{"formula": "orthorhombic GaLaO3", "xc": "vdW-DF-cx", "unit cell volume (Z = 4) [Å³]": 236.4}